Y$_5$PS$_5$ (C2/m, no. 12) | r2SCAN | average QTAIM charge of Y 1.88 e | average QTAIM charge of P -2.04 e | average QTAIM charge of S -1.47 e